Computed values

ZrBrCl, Se_Cl in a sheet, 12.5% Se doping by DFT-PBEsol (remark: doubtful) -> VBM depth below vacuum 4.5 eV
triclinic K2Mn(SO4)2·2H2O(100) surface (space group P-1), terminated by O over O, O and H, from the bulk band edges by r2SCAN+U -> VBM depth below vacuum 5.9 eV
NaPoSe2 (space group I41/amd), (110) surface, 8.4 Å film by r2SCAN+SOC -> VBM depth below vacuum 4.4 eV
cubic CdZn3Te4(210) surface (space group P-43m), terminated by a half layer of Zn over Te, from the bulk band edges by r2SCAN+rVV10 -> VBM depth below vacuum 5.5 eV
orthorhombic TiSnO4(100) surface (space group Pbca) by DFT-r2SCAN -> VBM depth below vacuum 8.1 eV
orthorhombic CsFe2Se3(010) surface (space group Cmcm), terminated by Cs over Se, from the bulk band edges by DFT-HSE06 -> VBM depth below vacuum 5.2 eV
AgCuS (space group Pnma), (001) surface, ending in Cu over Ag, from the bulk band edges by DFT-r2SCAN -> VBM depth below vacuum 4.7 eV
rhombohedral K3(CO3)F(0001) surface (space group R-3c), terminated by a half layer of F over K3CO3, from the bulk band edges by DFT-r2SCAN -> VBM depth below vacuum 4.7 eV
trigonal Mg2CdZnSe4(11-20) surface (space group P3m1), 8.3 Å thick layer by DFT-PBEsol -> VBM depth below vacuum 6.0 eV
triclinic NbSb3O7(1-11) surface (space group P-1) by r2SCAN+rVV10 -> VBM depth below vacuum 5.3 eV
Sr4ZrTi3O12 (space group P4/mmm), (001) surface, ending in SrO over TiO2, SrO, TiO2, SrO and ZrO2, from the bulk band edges by DFT-HSE06 -> VBM depth below vacuum 4.5 eV
rhombohedral Na2HfI6 (space group R-3), 2D form, 3L by DFT (LDA) -> VBM depth below vacuum 6.6 eV